Computed values

crystal, symmetry, method, result
Hf3CrPt12, P4/mmm, DFT-r2SCAN, site moments (Cr) 3.39 μB
tetragonal FeCu5Al2, #123, DFT-r2SCAN, site moments (Fe) 2.67 μB
orthorhombic YNi6Pt6, #71, DFT-r2SCAN, site moments (Y) -0.04 μB
hexagonal Bi3SiO7, #173, DFT-r2SCAN, site moments (Bi) 0.03 μB
rhombohedral Ag6CdF12, #148, DFT-r2SCAN, site moments (Ag) 0.41 μB
tetragonal CeFeGe3, #107, DFT-r2SCAN, site moments (Ce) -0.95 μB; site moments (Fe) 1.44 μB
CsMnMoCl6, P312, r2SCAN+U+rVV10, site moments (Mn) 4.51 μB; site moments (Mo) 2.16 μB; site moments (Cl) 0.03 μB
rhombohedral Li4Sc3USe8, #166, DFT-r2SCAN, site moments (Sc) 0.08 μB; site moments (U) 2.42 μB
Fe7Co, Cmmm, DFT-r2SCAN, site moments (Co) 1.91 μB
monoclinic CaCo2Mn4O12, #5, r2SCAN+U+rVV10, site moments (Co) 0.05 μB
orthorhombic TaNi5Pt6, #65, DFT-r2SCAN, site moments (Ta) -0.10 μB
LaRh2Al3, P6/mmm, DFT-r2SCAN, site moments (La) 0.07 μB; site moments (Rh) 0.11 μB
rhombohedral AgNi6S8, #148, DFT-r2SCAN, site moments (Ni) 0.32 μB
Pa2VO6, Pnnm, DFT-r2SCAN, site moments (Pa) 0.16 μB; site moments (V) 1.94 μB
triclinic Au2ReCl8, #2, r2SCAN+rVV10, site moments (Au) -0.17 μB; site moments (Re) 1.17 μB
tetragonal NiNbO4, #109, r2SCAN+U, site moments (Ni) 1.13 μB; site moments (Nb) 0.03 μB